DFT results

formula & symmetry & theory & result \\
\hline
ordered InTe0.25Se0.75 & R3m, No. 160 & r2SCAN+rVV10 & volume of the conventional unit cell (hexagonal axes, 48 atoms) 1498 Å³ \\
rhombohedral BaTiO3 & R3m & vdW-DF-C09 & volume of the conventional unit cell (hexagonal axes, Z = 3) 190.8 Å³ \\